Task: estimate the PBEsol result for Co2Ga3 (P-3m1).
Answer: theoretical band gap 0.00 eV